DFT results

| Compound | Symmetry | Functional | Result |
|---|---|---|---|
| CrB-type YSi | Cmcm | PBE | volume of the conventional unit cell (8 atoms) 173.5 Å³ |
| AlCuCoRu | F-43m | MACE-MPA-0 (machine-learned potential) | cell volume V 202.4 Å³; number of formula units Z 4 |
| BeCu2SiS4 | I-42m | PET-OMAD-S (machine-learned potential) | volume of the conventional unit cell (16 atoms) 260.1 Å³; volume per atom 16.26 Å³ |
| ZnSiF6 | Fm-3m | SCAN+rVV10 | conventional cell volume (32 atoms) 400.6 Å³ |
| Ga2ZrGe | I4/mmm | MS-PBEl | volume of the unit cell (Z = 2) 137.8 Å³; volume per atom 17.23 Å³ |
| GaRh2Y5 | I4/mcm | r2SCAN | unit cell volume (Z = 4) 782.4 Å³ |
| MnCaF5 | C2/c | PBE | unit cell volume 443.8 Å³; number of atoms in the cell 28 |
| SnGeSiSe6 | P2 | MACE-MPA-0 (machine-learned potential) | unit-cell volume 343.5 Å³; number of atoms in the cell 9 |
| Al2ZnS4 | R-3m | r2SCAN+rVV10 | unit cell volume (hexagonal axes) 420.2 Å³; number of formula units Z 3 |
| Ag2ZnHfTe4 | I-42m | r2SCAN | cell volume V 512.8 Å³; number of atoms in the cell 16 |
| CuInSnSe4 | Imma | r2SCAN | unit cell volume (28 atoms) 678.2 Å³ |
| AgSbSn2 | P4/mmm | BLYP | unit cell volume 110.7 Å³; number of atoms in the cell 4 |